monoclinic Y6Rh2AuTe3 (yttrium rhodium gold telluride) (space group C2/m) by r2SCAN+rVV10 (remark: metallic, and in good metals electrons carry most of the heat) -> B/G 2.25, longitudinal speed of sound 4.00 km s⁻¹, transverse elastic wave velocity vt 2.11 km s⁻¹, mean sound speed 2.36 km s⁻¹, Debye temp. 235 K, glass limit of κ_lat 0.51 W m⁻¹ K⁻¹
orthorhombic La-Ru-Sn compound LaRuSn2 (space group Cmcm) by r2SCAN (remark: metallic, and in good metals electrons carry most of the heat) -> B/G 2.46, longitudinal speed of sound 4.10 km s⁻¹, transverse elastic wave velocity vt 2.11 km s⁻¹, mean sound speed 2.36 km s⁻¹, Debye temp. 245 K, glass limit of κ_lat 0.56 W m⁻¹ K⁻¹
SrCa2RhO5 (space group Immm) by r2SCAN -> B/G 2.06, longitudinal speed of sound 6.75 km s⁻¹, transverse elastic wave velocity vt 3.67 km s⁻¹, mean sound speed 4.09 km s⁻¹, Debye temp. 514 K, glass limit of κ_lat 1.4 W m⁻¹ K⁻¹
orthorhombic La2IrPdGe4 (lanthanum iridium palladium germanide) (space group Amm2) by r2SCAN (remark: metallic, and in good metals electrons carry most of the heat) -> B/G 2.47, longitudinal speed of sound 4.34 km s⁻¹, transverse elastic wave velocity vt 2.22 km s⁻¹, mean sound speed 2.49 km s⁻¹, Debye temp. 269 K, glass limit of κ_lat 0.64 W m⁻¹ K⁻¹
tetragonal Y-Cu-Ag compound Y2Cu2Ag (space group P4/mbm) by r2SCAN (remark: metallic, and in good metals electrons carry most of the heat) -> B/G 5.00, longitudinal speed of sound 3.78 km s⁻¹, transverse elastic wave velocity vt 1.50 km s⁻¹, mean sound speed 1.70 km s⁻¹, Debye temp. 186 K, glass limit of κ_lat 0.51 W m⁻¹ K⁻¹
rhombohedral Mg3Cr3O8 (magnesium chromium oxide) (space group R-3m) by r2SCAN+U (remark: metallic, and in good metals electrons carry most of the heat) -> B/G 2.18, longitudinal speed of sound 8.38 km s⁻¹, transverse elastic wave velocity vt 4.47 km s⁻¹, mean sound speed 4.99 km s⁻¹, Debye temp. 682 K, glass limit of κ_lat 2.0 W m⁻¹ K⁻¹
rhombohedral Ba3Lu4O9 (barium lutetium oxide) (space group R3) by r2SCAN -> B/G 2.08, longitudinal speed of sound 4.94 km s⁻¹, transverse elastic wave velocity vt 2.68 km s⁻¹, mean sound speed 2.99 km s⁻¹, Debye temp. 352 K, glass limit of κ_lat 0.90 W m⁻¹ K⁻¹
monoclinic CaCrO(PO4) (space group C2/c) by r2SCAN+U -> B/G 2.37, longitudinal speed of sound 7.31 km s⁻¹, transverse elastic wave velocity vt 3.80 km s⁻¹, mean sound speed 4.25 km s⁻¹, Debye temp. 565 K, glass limit of κ_lat 1.7 W m⁻¹ K⁻¹